Computed values

Calculations on Cu2ScO4 (space group I41/a) with r2SCAN meta-GGA yield a largest site-resolved magnetic moment of 0.57 μB. Calculations on As1 Fe1 Se1 (space group P2₁/c) with r2SCAN meta-GGA yield an enthalpy of formation of -0.24 eV atom⁻¹. With r2SCAN+U fit to orders, we obtain for ZnMnF4 (space group I41md) (transition: Néel) a MFA antiferromagnetic transition temperature T_N by energy-mapping analysis of 32 K, a Weiss constant from a fit to ordered spin states of -38 K, a spin-wave bandwidth (total-energy mapping method) of 3 meV and a spin-wave velocity vsw from exchange constants fitted to different magnetic orders of 1.2 km s⁻¹. In the lab, Mn0.5Zn0.5F2 (alloy, rutile, P42/mnm) shows a Curie-Weiss temperature of -49.5 K (Curie-Weiss fit 76-295 K, magnetic susceptibility). With r2SCAN+rVV10, we obtain for F6 Rb2 Ta1 (space group I4/mmm) a crystallographic density Dx of 4.90 g/cm^3, an energy relative to competing phases of 134 meV atom⁻¹ and an E_coh of 4.94 eV atom⁻¹.